At the r2SCAN level, LaIrSi3 (I4mm) shows a mass density of 7.60 g/cm^3, an energy above the lowest-energy combination of other phases of -60 meV/atom, an atomization energy per atom of 5.91 eV per atom and a total DOS at the Fermi energy of 0.31 per eV per atom.
At the PBE level, SnSiO3 (R3m) shows a mass density of 6.19 g/cm^3 and an atomization energy per atom of 5.11 eV per atom.
According to r2SCAN+U, Tl₃MnF₅ (P6₃/mcm) has a mass density of 7.89 g/cm^3 and an energy above the lowest-energy combination of other phases of 112 meV/atom.
According to r2SCAN, CuScS2 (P1) (no spin) has a mass density of 3.91 g/cm^3 and an atomization energy per atom of 4.93 eV per atom.
According to PBEsol, GaAl2AsP2 (P3m1) has a mass density of 3.408 g/cm^3, a mean nearest-neighbour (NN) spacing of 2.380 Å, an a-axis lattice constant of 3.912 Å, a c of 9.580 Å and an average of the 4 shortest interatomic distances from the As site of 2.427 Å.
According to r2SCAN, TcMn₂P₂ (P4₂/nmc) has a mass density of 6.72 g/cm^3, an energy above the lowest-energy combination of other phases of 89 meV/atom, an atomization energy per atom of 4.39 eV per atom and a total DOS at the Fermi energy of 0.47 per eV per atom.
At the r2SCAN level, NaZrSbO (P4/nmm) shows a mass density of 5.55 g/cm^3, an energy above the lowest-energy combination of other phases of 245 meV/atom and an atomization energy per atom of 4.60 eV per atom.
According to r2SCAN, EuSb₂O₄Br (P4/mmm) has a mass density of 6.72 g/cm^3, an energy above the lowest-energy combination of other phases of 33 meV/atom, an atomization energy per atom of 4.41 eV per atom and a total DOS at the Fermi energy of 0.18 per eV per atom.